Computed values

When Ga2In4Te3Se3 [P3m1] (-1.2% biaxial strain in the (0001) plane) is calculated with PET-MAD-S 1.6+D3(BJ) (machine-learned potential), the strain energy is 2.266 meV per atom and the mean in-plane stress (negative in compression) is -0.996 GPa.
When V2CoRh6 [Fmmm] is calculated with r2SCAN, the compression modulus is 248 GPa.
We ran r2SCAN on largely disordered Al3Ni on amorphous ZrO2 with 7 O/nm² between them (remark: a learned potential made the glass) and found that its Φm,vac (separated metal slab) is 4.536 eV.
We ran r²SCAN+rVV10 with HSE06 band edges on the tetragonal Cu2ZnSiTe4 (001)/rhombohedral RbDyO2 (0001) interface (remark: 4f levels left out) and found that its valence band offset (Cu2ZnSiTe4 relative to RbDyO2) is -0.23 eV and its conduction band offset (Cu2ZnSiTe4 relative to RbDyO2) is -4.39 eV.